First-principles data

| Compound | Space group | Theory | Result |
|---|---|---|---|
| manganese hydride Mn4H7 | P21/m, #11 | r2SCAN+rVV10 | unit cell volume (Z = 2) 177.3 Å³ |
| sodium strontium iodide Na2SrI4 | C2/m, #12 | DFT-PBEsol | unit cell volume 548.5 Å³; number of atoms in the cell 14 |
| Pt2TeSe | P-6m2 | PET-MAD-S 1.6 (machine-learned potential) | unit cell volume 81.69 Å³; number of formula units Z 1 |
| AlCuSSe | Cc, #9 | SevenNet-0 (machine-learned potential) | unit cell volume 325.8 Å³; number of atoms in the cell 16 |
| cubic TaC | - | MS-B86bl | unit cell volume (8 atoms) 88.69 Å³ |
| thorium osmium silicide ThOs2Si2 | I4/mmm, #139 | DFT-r2SCAN | unit cell volume (Z = 2) 174.2 Å³; volume per atom 17.42 Å³ |
| silver bismuth oxide Ag3BiO4 | I-42m, #121 | PET-OMat-S (machine-learned potential) | unit cell volume 287.1 Å³; number of atoms in the cell 16 |
| mercury iron sulfide HgFeS2 | I-42d, #122 | DFT-r2SCAN | unit cell volume 357.0 Å³; number of formula units Z 4 |
| sodium strontium niobium oxide NaSr3NbO6 | R-3c, #167 | r2SCAN+rVV10 | unit cell volume (hexagonal axes) 948.4 Å³; number of formula units Z 6; volume per atom 14.37 Å³ |
| Hf3CoIn intermetallic | P21/m, #11 | DFT-r2SCAN | unit cell volume (Z = 2) 198.5 Å³; volume per atom 19.85 Å³ |
| Hg2Be3Se3Te2 | Cm | PET-OMat-S (machine-learned potential) | unit cell volume (Z = 2) 482.3 Å³ |
| magnesium gallium nitride Mg3Ga3N5 | P-1, #2 | DFT-r2SCAN | unit cell volume (Z = 2) 260.5 Å³ |